Calculated properties

r2SCAN run on AuAg2Ba [R3m, #160] finished: states at the Fermi level = 0.28 per eV per atom
Stillinger-Weber (force field) run on Zn3Hg3S2Se4 [P3m1, #156] (remark: without LO-TO splitting) finished: highest zone-center phonon = 407 cm-1
r²SCAN+rVV10 run on PuNaCs2At6 [Fm-3m, #225] finished: formation energy = -1.32 eV/atom
r2SCAN run on rock-salt YbS [Fm-3m] finished: permittivity at 633 nm (ε1) = 1.9, permittivity at 633 nm (ε2) = 4.5
r2SCAN run on Ga2Ir3La3 [Cmcm, #63] finished: electrons per atom (filled shells, Ga 4s) = 1.1, band centre from the Fermi level (filled shells, Ga 4s) = -6.81 eV, electrons per atom (filled shells, Ga 4p) = 1.9, band centre from the Fermi level (filled shells, Ga 4p) = -3.20 eV
r2SCAN run on TbCmV2O8 [I-4m2, #119] finished: volume = 13.8 Å³/atom
r2SCAN run on SrRuO3 [I4/mcm] finished: log moment slope with log volume = 0.14
r²SCAN+rVV10 run on Pb2O2HI [C2/m, #12] finished: energy above hull = 116 meV/atom, cohesive energy = 3.64 eV/atom, density = 6.38 g/cm³, formation energy with spin-orbit coupling = -0.935 eV/atom
PBEsol run on CuSb [P63/mmc] finished: magnetic moment = 0.00 μB/atom
r²SCAN+rVV10 run on ZrTeS2 [P21/m, #11], for T = 600 K finished: cubic forces at classical thermal displacements percent of harmonic = 24, four phonon percent of heat carrying phonons scattering = 9, tunnelling percent of conductivity = 4
r²SCAN+rVV10 and r²SCAN run on C2H3InO5 [I-42d, #122] finished: electron Frohlich coupling = 6.66, hole Frohlich coupling = 6.12, mean longitudinal polar phonon = 44 meV
r2SCAN run on Ti2Rh3Ir3 [Pmmm] finished: elastic constant (C11) = 435 GPa, elastic constant (C12) = 220 GPa, elastic constant (C13) = 202 GPa, elastic constant (C22) = 421 GPa, elastic constant (C23) = 214 GPa, elastic constant (C33) = 440 GPa